Pb2Zr3O8 [C2/m]
functional: DFT-r2SCAN
unit cell volume: 417.3 Å³
number of formula units Z: 2
volume per atom: 16.05 Å³